Computed values

formula	space group	method	unscreened intraband plasma energy [eV]	minimum Drude plasma frequency over polarization directions [eV]	position of the lowest plasmon resonance [eV]	absorptance averaged over the solar spectrum in the opaque limit [%]	visible light transmission (VLT) through a 10 nm film [%]	spectral width of the hyperbolic regime [eV]
Nb4SnGeC2	P-6m2	r²SCAN	4.63	3.38	20.57	42	26	0.00